Calculated properties

LiAlZrO4 (Imma), (001) surface
functional: r2SCAN
specific surface energy: 1.1 J m-2

ScTiAu2 (Pmm2), 1 + 1 superlattice
functional: PBEsol+SOC
net magnetic moment μ: 0.1 μ_B/atom

Mg3Pd2Zn (P4/mmm)
functional: r2SCAN
color coordinate L*: 88
CIELAB a*: -2
b* coordinate in CIELAB colour space: -1
C* (CIELAB color): 2

CaAs$_2$ (Pnma)
functional: r2SCAN
bulk modulus B$_0$: 49 GPa

NaNb$_4$(PO$_4$)$_6$ (R-3)
functional: r2SCAN
net magnetic moment μ: 0.1 μ_B/atom

HfAuCu4 (F-43m)
functional: HISS
density of states within about 0.4 eV of the Fermi energy: 0.325 states/eV per atom

Cu$_2$HgGeSe$_3$S (Cm)
functional: r2SCAN with spin–orbit coupling
remark: The undoped crystal's own electrons and holes change the coefficient by 10 μV/K or more up to 10¹⁹ per cm³ at 300 K, up to 10²⁰ at 600 K and up to 10²⁰ at 900 K, and the second set's often at heavier doping and lower temperature too. Those values, of which some even have their sign reversed, hang on the gap, and on giving electrons and holes the same relaxation time. r2SCAN usually makes a gap too narrow. HSE06 gives these bands a gap of 0.58 eV
carrier concentration n = p in the undoped material at 300 K: 1.1e+18 per cm³
carrier concentration n = p in the undoped material at 600 K: 5.9e+18 per cm³
carrier concentration n = p in the undoped material at 900 K: 1.8e+19 per cm³

Ti$_2$Ni$_2$InSb (I-42d), negative charge carriers (e⁻)
functional: r2SCAN with spin–orbit coupling
remark: The undoped crystal's own electrons and holes change the coefficient by 10 μV/K or more up to 10¹⁹ per cm³ at 600 K and up to 10²⁰ at 900 K, and the second set's often at heavier doping and lower temperature too. Those values hang on the gap, and on giving electrons and holes the same relaxation time. HSE06 gives these bands a gap of 0.60 eV
Seebeck coefficient α for a doping density of 1e+18/cm³ at 300 K: -603 uV/K
Seebeck coefficient α for a doping density of 1e+19/cm³ at 300 K: -406 uV/K
Seebeck coefficient α for a doping density of 1e+20/cm³ at 300 K: -214 uV/K
Seebeck coefficient α for a doping density of 1e+21/cm³ at 300 K: -63 uV/K

AgSnF5 (C2/c)
functional: r2SCAN shifted to the HSE06 gap
direct absorption onset at α = 1 μm⁻¹: 3.74 eV
computed absorption onset energy minus bandgap: 0.47 eV
direct absorption onset at α = 10 μm⁻¹: 6.90 eV
direct absorption coefficient at 589 nm: 0.00 per μm
ideal solar cell efficiency for a 0.5 μm thick absorber with direct absorption only: 0.8 %

Sc$_2$Se$_3$ (scandium sesquiselenide) (R-3)
functional: r2SCAN
effective mass of conduction electrons within the a–b plane: 0.95 m_0
m$_e$* along c: 3.5 m_0

Hf$_2$ON$_2$ (P1)
functional: r2SCAN
valence-band separation E$_{v1}$ − E$_{v2}$: 0.14 eV

Sc$_4$PdCu$_2$Al (R-3m)
functional: r2SCAN
imaginary dielectric function ε$_2$ (interband only) at 0.5 eV: 68
imaginary dielectric function ε$_2$ (interband only) at 0.75 eV: 41
imaginary dielectric function ε$_2$ (interband only) at 1 eV: 26
imaginary dielectric function ε$_2$ (interband only) at 1.25 eV: 16
imaginary dielectric function ε$_2$ (interband only) at 1.5 eV: 13
imaginary dielectric function ε$_2$ (interband only) at 2 eV: 11

CoPd8 (I4/mmm)
functional: PBEsol
net magnetic moment μ: 0.5 μ_B/atom

TiWAs$_2$ (P-6m2), (10-12) slab
functional: PBEsol
specific surface energy: 1.9 J m-2

NbV$_6$Mo$_3$ (P2$_1$/m)
functional: r2SCAN
ΔH$_f$: -0.1 eV/atom

CaAuInAl (Amm2)
functional: r2SCAN
bulk modulus B$_0$: 70 GPa

thortveitite-type indium pyrosilicate
functional: r2SCAN
bulk modulus divided by modulus of rigidity: 2.47
longitudinal speed of sound: 7.24 km s⁻¹
transverse elastic wave velocity v$_t$: 3.71 km s⁻¹
average sound velocity: 4.16 km s⁻¹
θ$_{Debye}$: 541 K
minimum lattice thermal conductivity κ$_{min}$: 1.6 W m-1 K-1

Sr$_2$PdCuGa$_4$ (Amm2), (010) slab, Sr$_2$PdCuGa$_4$ termination above Sr$_2$PdCuGa$_4$
functional: r2SCAN
specific surface energy: 1.1 J m-2

amorphous Se-Si (29 at.% Si, balance Se)
functional: r2SCAN+rVV10
remark: a learned potential made the glass; this method failed its lab check; its conductivities tend to be low
thermal conductivity at 300 K from Allen-Feldman theory: 0.156 W m-1 K-1
thermal diffusivity at 300 K: 0.132 mm²/s

Sc$_4$SiGeO$_{10}$ (I-4m2)
functional: PBEsol
computed VBM–CBM gap: 2.7 eV

P63/mmc Tb(10-10) on Fm-3m VN(100)
functional: r2SCAN+rVV10
work of separation: 2.75 J m-2
shortest film–substrate distance: 2.24 Å
CPD: -0.39 eV

SrSn (Cmcm)
functional: r2SCAN
intraband plasma frequency: 1.98 eV
RMS Fermi velocity: 3.63 ×10⁵ m/s
ρ·λ: 49.8 ×10⁻¹⁶ Ω m²
lowest Drude plasma frequency: 1.55 eV
ω$_p$,max: 2.45 eV
resistivity × MFP along the best axis: 37.1 ×10⁻¹⁶ Ω m²

RbTl$_3$Cl$_4$ (Cmmm)
functional: r2SCAN+rVV10
electron effective mass along [100]: 0.32 m_0
m$_e$* along c: 0.33 m_0
effective mass of electrons along the crystallographic b axis: 1.1 m_0

Mg$_6$NiAg$_5$ (Immm)
functional: r2SCAN
imaginary dielectric function ε$_2$ (interband only) at 3 eV: 4.6
imaginary dielectric function ε$_2$ (interband only) at 5 eV: 2.8